Simulation summary

DFT-r2SCAN gives Na5PbO5 [C2/m] an electric field gradient (EFG) V_zz at lead nuclei of 24.9 ×10²¹ V/m² and an electric field gradient asymmetry η at the lead nucleus of 0.64.
DFT-r2SCAN gives ScAgZn4 [F-43m] an electric field gradient (EFG) V_zz at scandium nuclei of 0.00 ×10²¹ V/m², an electric field gradient (EFG) V_zz at silver nuclei of 0.00 ×10²¹ V/m², an electric field gradient (EFG) V_zz at zinc nuclei of -1.53 ×10²¹ V/m², an electric field gradient asymmetry η at the zinc nucleus of 0.00, a Zn quadrupolar coupling magnitude of 4.52 MHz and a position of the highest-frequency peak in the zinc NQR spectrum of 1.36 MHz.